Calculations on HfRhPt2 [P4/mmm] with r2SCAN yield a unit-cell volume (Z = 1) of 62.60 Å³ and a volume per atom of 15.65 Å³. Calculations on Ge [Ia-3, cubic] with PBE yield a unit-cell volume (16 atoms) of 355.1 Å³. With r2SCAN, we obtain for SnGe3SSe3 [I4mm, tetragonal] a unit-cell volume (16 atoms) of 376.7 Å³ and a volume per atom of 23.54 Å³. Calculations on AgMg2InTe4 [I-42m, tetragonal] with r²SCAN+rVV10 yield a unit-cell volume (16 atoms) of 537.8 Å³ and a volume per atom of 33.61 Å³. Calculations on Mg2YPd2 [I4/mmm] with PBEsol yield a unit-cell volume of 197.2 Å³, a number of atoms in the cell of 10 and a volume per atom of 19.72 Å³. With r2SCAN, we obtain for Sr5VSb4 [P1] a unit-cell volume (60 atoms) of 2012 Å³. Calculations on GeO [P63mc, hexagonal] with rVV10 yield a unit-cell volume of 133.2 Å³, a number of formula units Z of 4 and a volume per atom of 16.66 Å³. With r2SCAN, we obtain for MgTi11B24 [R-3m, rhombohedral] a unit-cell volume (hexagonal axes) of 926.6 Å³ and a number of formula units Z of 3. Calculations on HgSn3 [P63/mmc] with PBEsol yield a unit-cell volume of 204.2 Å³ and a number of formula units Z of 2. With WC, we obtain for Mg4LaY [F-43m] a unit-cell volume (Z = 4) of 629.9 Å³. Calculations on Cr4SnSe8 [F-43m, cubic] with r2SCAN yield a unit-cell volume of 1217 Å³ and a number of formula units Z of 4. With rev-vdW-DF2, we obtain for Sc2OS2 [P4/nmm, tetragonal] a unit-cell volume of 171.1 Å³ and a number of formula units Z of 2.